Calculated properties

crystal  space group  theory  result
R-3m Ba3P2O8(0001) on Pmc21 AlInN2(010) [wurtzite (10-10)]  -  r2SCAN+rVV10  ideal work of separation (W_sep) 0.683 J/m2; shortest film–substrate distance 2.35 angstrom; interface dipole (ID) -2.20 eV
barium ferroniobate  P-3m1  r2SCAN+U  saturation magnetization 0.14 T
Au4Pd3Mg2  C2/m  r2SCAN  ħω_p (intraband, unscreened) 5.82 eV; smallest principal Drude plasma energy ħω_p 5.40 eV; plasmonic FOM (−Re ε/Im ε) at 633 nm 0.51; solar energy absorption of an opaque layer 32 %; visible transmittance T_vis at a film thickness of 10 nm 32 %; hyperbolic bandwidth 0.00 eV
InCuTi4C2  P-6m2  r2SCAN  occupation n_3d per Ti atom 2.8; DOS-weighted average of E − EF over occupied Ti 3d states -2.30 eV; occupation n_3d per Cu atom 9.7; DOS-weighted average of E − EF over occupied Cu 3d states -3.09 eV; occupation n_5s per In atom 1.2; DOS-weighted average of E − EF over occupied In 5s states -5.55 eV